Crystal; Symmetry; Case; Theory; Remark; Highest-frequency Γ mode without LO–TO splitting [cm-1]
KLuO2; P63/mmc; -; hybrid DFT (HSE06); without LO-TO splitting; 509
Mg1 O2 Sr1; P4/mmm; -; MACE-MPA-0 (machine-learned potential); without LO-TO splitting; 454
Al1 As1 Ga2 Sb2; I-4m2; uniaxial strain ε = -3% along [110]; DFT (PBEsol); without LO-TO splitting; 288
Ta5W2; R-3m; -; EAM (force field); without LO-TO splitting; 168